{"formula": "Li5Cu2Fe5O12", "sg": "C2", "xc": "DFT (r2SCAN)", "density [g/cm³]": 4.76, "cohesive energy [eV/atom]": 4.72}
{"formula": "Li4ThPt2", "sg": "P42/mnm", "xc": "DFT (r2SCAN)", "density [g/cm³]": 8.81, "energy above competing phases [meV/atom]": 10, "cohesive energy [eV/atom]": 4.01, "states at Fermi level [per eV per atom]": 0.44}
{"formula": "Co4CuC4", "sg": "P-3m1", "xc": "DFT (r2SCAN)", "density [g/cm³]": 6.80, "energy above competing phases [meV/atom]": 199, "cohesive energy [eV/atom]": 5.72, "states at Fermi level [per eV per atom]": 0.40}
{"formula": "U2Co2Sn", "sg": "P4/mbm", "xc": "DFT (r2SCAN)", "density [g/cm³]": 12.7}
{"formula": "MgSiCO5", "sg": "Pmmn", "xc": "r2SCAN+rVV10", "density [g/cm³]": 2.28, "energy above competing phases [meV/atom]": 202, "cohesive energy [eV/atom]": 5.93}
{"formula": "Li4CaTeI4", "sg": "P3m1", "xc": "DFT (r2SCAN)", "density [g/cm³]": 3.54, "energy above competing phases [meV/atom]": 19, "cohesive energy [eV/atom]": 3.05}
{"formula": "Sr2Ti6N9", "sg": "P-31m", "xc": "DFT (r2SCAN)", "density [g/cm³]": 4.87, "energy above competing phases [meV/atom]": 69, "cohesive energy [eV/atom]": 6.02, "states at Fermi level [per eV per atom]": 0.20}
{"formula": "Ge2SiP4", "sg": "Pnma", "xc": "r2SCAN+rVV10", "density [g/cm³]": 3.30, "energy above competing phases [meV/atom]": 34, "cohesive energy [eV/atom]": 3.93}
{"formula": "LaIr2SiAs", "sg": "I4mm", "xc": "DFT (r2SCAN)", "density [g/cm³]": 11.54, "mean distance to the nearest neighbour [Å]": 2.570, "lattice constant a [Å]": 4.137, "lattice constant c [Å]": 10.53, "mean distance from the Ir site to its 4 nearest neighbours [Å]": 2.464}
{"formula": "SrIr2O6", "sg": "P-31m", "xc": "DFT (r2SCAN)", "density [g/cm³]": 7.46, "energy above competing phases [meV/atom]": 13, "cohesive energy [eV/atom]": 5.08}
{"formula": "a-Fe82B10Co8", "xc": "DFT (r2SCAN)", "remark": "a learned potential made the glass", "density [g/cm³]": 7.58}
{"formula": "non-crystalline 24.2Nb2O5–44.7TiO2–31.1BaO (mol%)", "xc": "r2SCAN+rVV10", "remark": "a learned potential made the glass", "density [g/cm³]": 4.630, "Young's modulus [GPa]": 67.172, "mean coordination of the cations": 6.229, "mean bond length [Å]": 2.239, "formation energy [eV/atom]": -3.174}
{"formula": "a-Fe76B14Zr10", "xc": "DFT (r2SCAN)", "remark": "a learned potential made the glass", "density [g/cm³]": 7.33}
{"formula": "ordered Mg2Sn0.25Ge0.75", "sg": "Pm-3m", "xc": "DFT (PBEsol)", "density [g/cm³]": 3.276, "mean distance to the nearest neighbour [Å]": 2.784, "lattice constant a [Å]": 6.457, "mean distance from Ge to its 8 nearest neighbours [Å]": 2.778, "mean distance from Sn to its 8 nearest neighbours [Å]": 2.851}
{"formula": "MnCo3B4", "sg": "Pm", "xc": "DFT (r2SCAN)", "density [g/cm³]": 7.30, "energy above competing phases [meV/atom]": 55, "cohesive energy [eV/atom]": 5.52, "states at Fermi level [per eV per atom]": 0.44}
{"formula": "amorphous Y41Si22Lu21Hf16 oxide", "xc": "r2SCAN+rVV10", "remark": "a learned potential made the glass", "density [g/cm³]": 6.13}